DFT results

## intermetallic TaNb2Mn3 [I4/mmm]
BEEF-vdW results
DOS near EF (about ±0.4 eV): 0.443 states/eV per atom

## CsBaCrH6 [P3m1]
r2SCAN shifted to the HSE06 gap results
refractive index in the long-wavelength limit: 1.85
ion-clamped dielectric constant: 3.43
refractive index at 589 nm: 1.90
optical birefringence (λ → ∞): 0.066
refractive-index anisotropy at 589 nm: 0.074
Abbe number: 24

## Cmc21 BaMgF4(010) on Fd-3m Ge(110)
r2SCAN+rVV10 with HSE06 band edges results
band offset VBM(BaMgF4) − VBM(Ge): -6.21 eV
band offset CBM(BaMgF4) − CBM(Ge): 2.59 eV

## Cd5ZnSTe5 [Pmm2], neutral missing tellurium atom (VTe) (site 2 of 5), 24-atom cell, from the pure elements
PBEsol results
energy of formation: 2.47 eV

## barium iron fluoride Ba2Fe3F10 [P21/c]
r2SCAN+U results
energy above the hull (EAH): 0.0 meV atom⁻¹
D_calc: 4.92 g/cc

## strontium titanium iron oxide Sr3TiFe2O9 [P-3m1], ruthenium substituting for iron (RuFe), 1 in 6
PBEsol+U results
DOS near EF (about ±0.4 eV): 0.299 states/eV per atom
spin polarization near the Fermi level: 21.00 %
net magnetic moment of the simulation cell (spin only): 21.81 μB
max. atomic spin moment ms: 4.217 μB

## intermetallic Ca3Au2In [P4/mmm]
r2SCAN results
shortest Ca–Au distance: 3.11 angstrom
shortest Ca–In distance: 3.34 angstrom

## LiV2F10·2H2O [P1]
HSE06 results
highest V on-site moment magnitude within atom-centered spheres: 0.76 μB

## cobalt indium tantalum sulfide CoInTaS3 [P21/m]
r2SCAN results
elastic stiffness constant C44: 37.0 GPa
elastic stiffness constant C55: 25.8 GPa
elastic stiffness constant C66: 14.8 GPa
elastic stiffness constant C15: 9.9 GPa
elastic stiffness constant C25: 4.5 GPa
elastic stiffness constant C35: 31.2 GPa

## BiAuSeS [R3m]
HSE06+SOC results
intrinsic a-axis conductivity normalised by the relaxation time τ at 600 K: 0.012 ×10¹⁸ per Ω m s
intrinsic a-axis conductivity normalised by the relaxation time τ at 900 K: 0.21 ×10¹⁸ per Ω m s
intrinsic σ/τ along c at 600 K: 0.0067 ×10¹⁸ per Ω m s
intrinsic σ/τ along c at 900 K: 0.12 ×10¹⁸ per Ω m s

## Ca2CuO2F2 [I4/mmm], at 600 K
r2SCAN results
percentage ratio of third-order to harmonic forces under classical thermal sampling: 26
four-phonon scattering as a percentage of all scattering of heat-carrying phonons: 20
coherence contribution to lattice thermal conductivity in percent: 19

## Mg4ZnS4Te [I-4]
r2SCAN results
static dielectric constant κ: 7.2